mBEEF predicts that RbAgCdTe2 [I-4m2] has a unit-cell volume (10 atoms) of 333.3 Å³ and a volume per atom of 33.33 Å³.

r2SCAN predicts that dipotassium dimolybdate (K2Mo2O7) [P21/c] has a unit cell volume (22 atoms) of 321.4 Å³.

r2SCAN predicts that Sc3ZrPt2 [Pmc21] has a volume of the unit cell of 244.4 Å³ and a number of formula units Z of 2.

r2SCAN+rVV10 gives silicon monoselenide (SiSe) [Pnma] a unit cell volume of 175.1 Å³ and a number of formula units Z of 4.

rSCAN predicts that FeNiAs [P-62m] (remark: doubtful) has a cell volume V (Z = 3) of 114.9 Å³.

optB88-vdW gives W2Al [I4/mcm] a unit-cell volume of 185.7 Å³, a number of atoms in the cell of 12 and a volume per atom of 15.48 Å³.

r2SCAN gives Ac2Cu2O5 [Pbam] a unit cell volume of 238.7 Å³ and a number of atoms in the cell of 18.

LDA predicts that niobium monoarsenide (NbAs) [I41md] has a cell volume (8 atoms) of 135.2 Å³.

PBEsol predicts that bcc columbium has a cell volume V of 35.00 Å³ and a number of atoms in the cell of 2.

r2SCAN gives Cr3CoIr12 [P4/mmm] a cell volume of 219.7 Å³, a number of atoms in the cell of 16 and a volume per atom of 13.73 Å³.

r2SCAN+rVV10 predicts that Mg3HgTe4 [P-43m] has a conventional cell volume of 269.4 Å³ and a number of formula units Z of 1.

PBEsol gives Ca3CdO4 [Cmmm] a unit cell volume (Z = 2) of 213.2 Å³.

r2SCAN gives FePtAl [P63/mmc] a volume of the conventional unit cell (6 atoms) of 84.42 Å³.

SevenNet-0 (machine-learned potential) gives boron monophosphide (BP) [R-3m] a unit-cell volume (hexagonal axes) of 141.4 Å³ and a number of formula units Z of 6.

r2SCAN gives CaRh2Al9 [I41/amd] a unit-cell volume of 793.0 Å³ and a number of formula units Z of 4.

MS2 gives Pt2Pd2GeSi3 [Pm] a unit cell volume (8 atoms) of 120.2 Å³.